Computed values

Task: estimate the LDA result for Cd2HgZnS4 (Pm) (+1.5% biaxial strain in the (001) plane).
Answer: hole mass (harmonic mean over directions) 0.302 m_e, energy relative to the unstrained cell 2.934 meV/atom and mean in-plane stress, positive in tension 1.360 GPa